DFT results

Calculations on rhombohedral Co₄Ga [R-3m, #166] with r2SCAN meta-GGA yield a total spin moment per formula unit of 7.02 μB.